Calculated properties

optB86b-vdW predicts that In2Mg2S4Se [P-3m1] has a magnetic moment per formula unit of 0.00 μB.
PBE gives H2Ni2Pt3Zn [P4/mmm] a magnetic moment per formula unit of 0.00 μB.
r2SCAN+U predicts that Fe2LiO6Sb [Fdd2] has a magnetic moment per formula unit of 0.00 μB.
WC gives CrWCN [R3m] (remark: another spin order may be lower) a magnetic moment per formula unit of 1.01 μB.
r2SCAN+rVV10 predicts that Dy2GeI2 [P-3m1] (remark: 4f moments left out) has a magnetic moment per formula unit of 0.00 μB.
r2SCAN+D3(BJ) gives Ba2CaO6Ru [Fm-3m] (remark: not the ground state) a magnetic moment per formula unit of 2.0 μB.
r2SCAN+rVV10 predicts that Ga15NbSe40 [P1] (remark: the magnetic order is undecided) has a magnetic moment per formula unit of 2.00 μB.
r2SCAN gives CsO3Ru [Pmmn] a magnetic moment per formula unit of 0.00 μB.
MS2 gives GdB12 (gadolinium dodecaboride) [Fm-3m] (remark: other calculations of this phase find no net moment) a magnetic moment per formula unit of 6.89 μB.
r2SCAN predicts that N18Si17SnTi36 [P-6m2] has a magnetic moment per formula unit of 0.00 μB.
PBEsol predicts that AuGa [Pnma] has a magnetic moment per formula unit of 0.00 μB.
r2SCAN+rVV10 gives LaBO3 [R-3c] a magnetic moment per formula unit of 0.00 μB.